Calculated properties

At the DFT (PBEsol) level, Fr2LuAgI2Br4 (space group I4/mmm) shows a volume of 36.4 Å3/atom.
At the rVV10 level, Bi2 S2 Te1 (space group C2/m, No. 12) (+1.5% uniaxial strain along [100]) (remark: doubtful: it relaxed to a cell whose proportions differ from the given one's by over 8%) shows a volume of 29.8 Å3/atom.
At the rVV10 level, Ge1 In1 Sb1 Te4 (space group R3m, No. 160) (-2% biaxial strain in the (0001) plane) shows a volume of 31.2 Å3/atom.
According to HSE06+D3, hafnium trisulfide (space group P21/m, No. 11) (-0.5% uniaxial strain along [010]) has a volume of 20.5 Å3/atom.